DFT results

According to r2SCAN, Sc7HfO4N4 [Cmmm, no. 65] has a formation energy from the elements of -2.72 eV atom⁻¹.

At the HSE06 level, Ti2PdAu [Fm-3m, no. 225] shows a density of states N(E) averaged over approximately EF ± 0.2 eV of 1.149 states/eV per atom and an average Fermi velocity of 3.387 10⁵ m/s.